Co3Cu (Pmmn); SevenNet-0 (machine-learned potential); conventional cell volume 88.01 Å³; number of formula units Z 2
LiSr2(CN2)I3 (Fd-3m); r²SCAN; unit cell volume (Z = 16) 3601 Å³
MgCdZnO3 (P3m1); r²SCAN; unit cell volume (Z = 1) 79.56 Å³
NaAg11Sb4O16 (P2); r²SCAN; volume of the conventional unit cell (Z = 1) 442.8 Å³
Li2UPd5 (I4/mmm); r²SCAN; unit cell volume (Z = 2) 245.0 Å³; volume per atom 15.31 Å³
Cu2CdIn2Se5 (Cm); HSE; cell volume 513.1 Å³; number of formula units Z 2; volume per atom 25.65 Å³
V6CoNi (Pm-3); LDA; volume of the unit cell (Z = 1) 94.87 Å³
Ag4Au8In (Pmm2); r²SCAN; volume of the unit cell (Z = 1) 242.1 Å³